Computed values

According to DFT-r2SCAN, orthorhombic Ta5Nb3N8 (Amm2, #38) has a unit cell volume of 339.8 Å³ and a number of formula units Z of 2.
According to DFT-r2SCAN, hexagonal SrZnGe (P-6m2, #187) has a unit cell volume of 73.98 Å³ and a number of formula units Z of 1.
According to DFT-r2SCAN, monoclinic VRh3Ge2 (P21/m, #11) has a unit cell volume of 169.6 Å³, a number of formula units Z of 2 and a volume per atom of 14.13 Å³.
At the DFT-r2SCAN level, TiAg2Al (P4/mmm) shows a unit cell volume (4 atoms) of 66.48 Å³.